Simulation summary

At the DFT (r2SCAN) level, tetragonal Fe<sub>5</sub>Si<sub>3</sub> (space group No. 123) shows a conventional cell volume (8 atoms) of 87.60 Å³.

According to r2SCAN-L, rhombohedral Ba<sub>4</sub>N<sub>2</sub>FCl (space group No. 166) has a unit cell volume (hexagonal axes) of 601.0 Å³, a number of formula units Z of 3 and a volume per atom of 25.04 Å³.

At the DFT (PBE) level, hexagonal CsVTe<sub>3</sub> (space group No. 194) shows a conventional cell volume of 363.3 Å³, a number of atoms in the cell of 10 and a volume per atom of 36.33 Å³.

According to DFT (r2SCAN), tetragonal Fe<sub>5</sub>Ni<sub>2</sub> (space group No. 139) has a unit cell volume (Z = 2) of 160.4 Å³.

At the r2SCAN+U level, Hg3VO4 (space group P-3) shows a unit cell volume of 577.8 Å³ and a number of formula units Z of 2.

At the DFT (r2SCAN) level, cubic LiPtGa<sub>2</sub> (space group No. 225) shows a unit cell volume of 228.3 Å³, a number of atoms in the cell of 16 and a volume per atom of 14.27 Å³.

At the DFT (r2SCAN) level, Sc5Ta4S (space group I4/mmm) shows a cell volume of 419.6 Å³ and a number of atoms in the cell of 20.

At the vdW-DF-cx level, trigonal ZrSSe (space group No. 156) shows a volume of the conventional unit cell of 69.97 Å³ and a number of atoms in the cell of 3.

At the r2SCAN+rVV10 level, orthorhombic trinickel phosphide (space group No. 63) shows a unit-cell volume of 170.3 Å³, a number of formula units Z of 4 and a volume per atom of 10.64 Å³.

According to DFT (PBE), orthorhombic Lu<sub>6</sub>Ni<sub>2</sub>Sn (space group No. 71) has a conventional cell volume of 854.6 Å³ and a number of formula units Z of 4.

According to PET-MAD-S 1.6 (machine-learned potential), trigonal ordered BaIn<sub>0.25</sub>Ga<sub>0.75</sub>Bi (space group No. 156) has a cell volume V of 419.2 Å³ and a number of atoms in the cell of 12.

According to r2SCAN+rVV10, monoclinic Ag<sub>3</sub>InF<sub>6</sub> (space group No. 14) has a volume of the unit cell (Z = 2) of 286.6 Å³.

At the DFT (r2SCAN) level, tetragonal Ta<sub>4</sub>Si (space group No. 127) shows a conventional cell volume of 1358 Å³, a number of formula units Z of 16 and a volume per atom of 16.98 Å³.

According to rev-vdW-DF2, orthorhombic ReWMo<sub>2</sub>Se<sub>8</sub> (space group No. 44) has a volume of the unit cell of 491.0 Å³ and a number of formula units Z of 2.

At the MACE-MPA-0 (machine-learned potential) level, ZrTiAg (space group P4/nmm) shows a cell volume V of 115.9 Å³, a number of formula units Z of 2 and a volume per atom of 19.32 Å³.

At the r2SCAN+rVV10 level, tetragonal lithium fluoride (space group No. 136) shows a unit-cell volume (Z = 4) of 81.20 Å³.

According to MACE-MPA-0 (machine-learned potential), rhombohedral RhCo (space group No. 166) has a unit cell volume (hexagonal axes) of 77.76 Å³, a number of atoms in the cell of 6 and a volume per atom of 12.96 Å³.

At the DFT (r2SCAN) level, hexagonal LuNi<sub>5</sub> (space group No. 191) shows a volume of the unit cell of 77.46 Å³, a number of formula units Z of 1 and a volume per atom of 12.91 Å³.

At the DFT (PBEsol) level, rock-salt zinc telluride (space group No. 225) shows a cell volume V (Z = 4) of 180.4 Å³.

According to DFT (r2SCAN), hexagonal AlHf<sub>2</sub>TaN<sub>4</sub> (space group No. 186) has a conventional cell volume of 179.8 Å³ and a number of atoms in the cell of 16.

According to DFT (PBEsol), tetragonal RaAgSF (space group No. 129) has a unit cell volume of 171.1 Å³ and a number of formula units Z of 2.

At the PET-OMat-S (machine-learned potential) level, ZrTiMoC (space group P-6m2) shows a cell volume V (8 atoms) of 120.1 Å³.

According to DFT (r2SCAN), hexagonal HfNi<sub>6</sub>Si<sub>4</sub> (space group No. 187) has a unit cell volume (11 atoms) of 131.4 Å³.

According to HSE12s, rhombohedral NaErSe<sub>2</sub> (space group No. 166) has a unit cell volume (hexagonal axes) of 304.9 Å³ and a number of atoms in the cell of 12.

According to DFT (r2SCAN), orthorhombic Cr<sub>2</sub>GaGe (space group No. 63) has a cell volume of 247.5 Å³ and a number of formula units Z of 4.

At the DFT (PBEsol) level, tetragonal YAu<sub>2</sub>GaAl (space group No. 129) shows a unit cell volume of 193.2 Å³ and a number of atoms in the cell of 10.

According to DFT (PBEsol), trigonal BAlN<sub>2</sub> (space group No. 156) has a volume of the unit cell of 32.84 Å³ and a number of atoms in the cell of 4.

At the hybrid DFT (HSE06) level, RbMg4Sb3 (space group P4/mmm) shows a unit cell volume of 251.3 Å³ and a number of formula units Z of 1.

According to PET-OMat-S (machine-learned potential), low quartz (silica) has a volume of the conventional unit cell of 119.7 Å³ and a number of formula units Z of 3.

At the DFT (r2SCAN) level, orthorhombic YGaBAs<sub>3</sub> (space group No. 20) shows a unit cell volume of 533.2 Å³ and a number of formula units Z of 4.

At the hybrid DFT (HSE06) level, hexagonal Mg<sub>5</sub>CdO<sub>6</sub> (space group No. 187) shows a unit cell volume (12 atoms) of 143.5 Å³.

According to hybrid DFT (HSE06), monoclinic lanthanum disilicate (space group No. 12) has a unit-cell volume (22 atoms) of 322.5 Å³.